Computed values

We ran r²SCAN on MgGe(SO4)3 in R3c (remark: without LO-TO splitting) and found that its top optical phonon is 1384 cm-1.
We ran r2SCANh on La2InN3 in C2/c and found that its static permittivity is 59.5.
When amorphous Ta63Hf37 oxide is calculated with r²SCAN (remark: a learned potential made the glass), the static dielectric constant is 18.274.
When AgCrS2 (silver chromium disulfide) in R-3m is calculated with r²SCAN, the energy above hull is 0.0 meV/atom, the cohesive energy is 3.81 eV/atom and the density is 4.75 g/cm³.
We ran r2SCAN+U on Ce2Zr2O7 in Fd-3m and found that its electron density of states mass is 6.3 m_e, its effective density of conduction states at 300 K is 3.9e+20 per cm³, its distance to the next conduction band of its spin is 0.00 eV, its distance to the conduction bottom of the other spin is 0.03 eV, its hole density of states mass is 17 m_e and its effective density of valence states at 300 K is 1.7e+21 per cm³.
When non-crystalline La24.3Al19.1O39.6N17 is calculated with r2SCAN+rVV10 (remark: a learned potential made the glass; this method failed its lab check; its conductivities tend to be low), the Allen-Feldman thermal conductivity (600 K) is 0.865 W/(m K).
When cubic perovskite RbHgF3 in Pm-3m is calculated with r²SCAN (remark: without LO-TO splitting), the top optical phonon is 387 cm-1.
When BaYInO4 in P21/c is calculated with r²SCAN, the nearest neighbours (In–O) is 2.10 Å, the nearest neighbours (Y–O) is 2.18 Å and the nearest neighbours (Ba–O) is 2.64 Å.